Computed values

- Hg2BeTe3 (Cmc21): AMSET without the carriers' screening of phonons (r2SCAN's bands fitted to HSE06's, with spin-orbit coupling) electron drift mobility μ computed using AMSET at a carrier density of 10¹⁹ cm⁻³ and 600 K 170 cm²/Vs
- monoclinic Sc₆GeS₅ (C2/m, monoclinic): DFT-r2SCAN n(S 3p) per atom summed over filled states 4.8, barycentre of the filled part of the S 3p band referenced to the Fermi energy -5.49 eV